crystal  space group  case  measured  theory  remark  result
CaMgZr2O6  Pmn21  -  -  mBJ  -  calculated electronic band gap 5.04 eV
Cl$_{3}$Y  #163  -  -  r²SCAN+rVV10  -  effective mass of electrons 2.60 mₑ
BaPr2Ti3O10  Cmcm  -  -  r2SCAN meta-GGA  -  V/N 13.2 Å3/atom
InO$_{6}$SbZr  #4  -  -  r²SCAN+rVV10  -  magnetic moment per atom 0.00 μB/atom
Ge$_{4}$PbSn  #44  -  -  DFT (PBEsol)  -  lowest q = 0 optical phonon frequency ν$_{opt}$ (minus sign if imaginary) 29.50 cm-1
CaMo$_{2}$O$_{8}$Y  #82  -  -  r²SCAN+U  -  vibrational free energy at 50 K 68 meV atom⁻¹; vibrational free energy at 100 K 66 meV atom⁻¹; vibrational free energy at 200 K 56 meV atom⁻¹; vibrational free energy at 298 K 39 meV atom⁻¹; vibrational free energy at 600 K -50 meV atom⁻¹; vibrational free energy at 1000 K -222 meV atom⁻¹
B19 TiPt  Pmma  +1.5% uniaxial strain along [001]  -  MEAM (force field)  -  lowest q = 0 optical phonon frequency ν$_{opt}$ (minus sign if imaginary) 99.16 cm-1
GaO$_{6}$Sc$_{3}$  #148  Hf atom occupying a Sc lattice site, 1 out of 12  -  r2SCAN meta-GGA  doubtful  substitution energy 2.14 eV
GaRhS3  Pnma  -  -  r2SCAN meta-GGA  -  distance to the convex hull 0.0 meV atom⁻¹; cohesion energy 4.15 eV/atom; ρ$_{calc}$ 4.27 g cm⁻³
HfN$_{2}$V$_{3}$  #38  -  -  r²SCAN+rVV10  -  V/N 11.6 Å3/atom
Ca$_{2}$SrTe$_{3}$  #71  Li atom occupying a Sr lattice site  -  DD-RSH-CAM  further charges may be stable  trap level E$_{t}$ − E$_{v}$ (+1/-1) 0.21 eV; trap depth E$_{c}$ − E$_{t}$ (+1/-1) 2.55 eV
MnS$_{6}$Sr$_{5}$  #12  -  -  r²SCAN+rVV10  -  first-neighbor distance r(Mn–S) 2.77 Å; first-neighbor distance r(Sr–S) 2.94 Å
Al$_{2}$CrCu  #123  -  -  r2SCAN meta-GGA  -  avg. Bader charge (Cr) -0.24 e; avg. Bader charge (Cu) -1.44 e; avg. Bader charge (Al) 0.84 e
As$_{2}$Be$_{4}$Te  #137  -  -  r²SCAN+rVV10  -  V/N 16.8 Å3/atom
AlGeSc  #63  -  -  r2SCAN meta-GGA  -  calculated electronic band gap 0.00 eV
C$_{10}$H$_{13}$N$_{5}$O$_{4}$  #4  -  -  r²SCAN+rVV10  -  density-of-states mass of conduction electrons 16 mₑ; effective conduction band density of states (300 K) 1.7e+21 cm⁻³; energy offset of the second conduction band from the first 0.00 eV; effective hole mass 17 mₑ; density of states effective mass of holes 14 mₑ; effective DOS N$_{v}$ (T = 300 K) 1.4e+21 cm⁻³
AsCoCuO$_{5}$  #62  -  -  r²SCAN+U+rVV10  -  calculated smallest direct band-gap energy E$_{g}$,dir 1.35 eV
4H-SiC/amorphous La$_{0.6}$Tm$_{0.4}$O$_{1.5}$ interface  -  -  -  r²SCAN with hybrid band edges  a learned potential made the glass; 4f levels left out  hole tunneling barrier 2.111 eV
K2CuCl  Cmcm  on the lattice of K2CuBr  -  DFT (PBEsol)  doubtful: a control may not isolate what it is meant to, or may not be quite as described  lowest q = 0 optical phonon frequency ν$_{opt}$ (minus sign if imaginary) 29.14 cm-1
Br$_{3}$InNa  #146  -  -  r²SCAN+rVV10  -  ΔE$_{f}$ -1.23 eV/atom
KF (100) [Fm-3m]/LiCl (100) [Fm-3m] junction  -  -  -  r²SCAN+rVV10  -  work of separation per unit area 0.358 J m-2; shortest interatomic distance across the interface 2.69 Å; interfacial dipole -2.05 eV
SrCu2GeSe4  Ama2  Tb on Sr's site, in the growth that favours it most  -  r²SCAN with HSE06 band edges  -  E$_{form}$ (E$_{F}$ at midgap) 1.31 eV
Ga$_{3}$La$_{3}$Ru$_{2}$  #12  -  -  r2SCAN meta-GGA  -  unscreened Drude plasma energy 2.93 eV; minimum unscreened plasma energy over polarizations 2.30 eV; lowest plasmon energy 11.97 eV; plasmonic figure of merit −ε′/ε″ at 633 nm 0.02; fraction of incident sunlight absorbed by an opaque specimen 42 %; visible light transmission (VLT) through a 10 nm film 22 %
CdMg$_{2}$S$_{5}$Zn$_{2}$  #119  -  -  DD-r²SCANH with spin-orbit coupling  -  calculated electronic band gap 4.12 eV
Cs3CaGe2Cl9  P-3m1  -  -  HSE06 hybrid DFT  -  calculated smallest direct band-gap energy E$_{g}$,dir 3.31 eV; calculated band gap with SOC 3.26 eV
AgBr$_{8}$CuGa$_{2}$  #5  -  -  r²SCAN+D3(BJ)  -  lowest q = 0 optical phonon frequency ν$_{opt}$ (minus sign if imaginary) 28.98 cm-1; ε$_{∞}$ (isotropic average) 3.587; n$_{∞}$ (orientational average) 1.894
C$_{4}$CoLa$_{3}$  #12  -  -  r2SCAN meta-GGA  -  La 5d PDOS at E$_{F}$ (states/eV/La atom) 0.27; La 4f PDOS at E$_{F}$ (states/eV/La atom) 0.042; Co 3d PDOS at E$_{F}$ (states/eV/Co atom) 0.18; C 2p PDOS at E$_{F}$ (states/eV/C atom) 0.067
CrB-type SiZr  -  +2% (010) biaxial strain  unstrained SiZr (B27, Pnma): band gap 0 eV (metallic, no gap)  HISS  -  calculated electronic band gap 0.00 eV
1T-SSeSn  -  free holes  -  HSE06 + spin-orbit coupling  -  S (900 K, doping 1e+18 cm⁻³) 752 uV/K; S (900 K, doping 1e+19 cm⁻³) 558 uV/K; S (900 K, doping 1e+20 cm⁻³) 363 uV/K; S (900 K, doping 1e+21 cm⁻³) 188 uV/K
TiGeO4  Cmmm  Al on Ti's site  -  DD-RSH-CAM  further charges may be stable  trap level E$_{t}$ − E$_{v}$ (0/-1) 1.07 eV; trap depth E$_{c}$ − E$_{t}$ (0/-1) 2.82 eV
Fe$_{3}$MgP$_{2}$  #12  -  -  r2SCAN meta-GGA  -  resistivity × MFP, worst axis 69.3 ×10⁻¹⁶ Ω m²; transport spin polarization -15 %
Au$_{7}$PdSr$_{2}$  #115  -  -  r2SCAN meta-GGA  -  reflectance (λ = 450 nm) 43 %; reflectance (λ = 550 nm) 52 %; reflectance (λ = 633 nm) 51 %; reflectance (λ = 650 nm) 49 %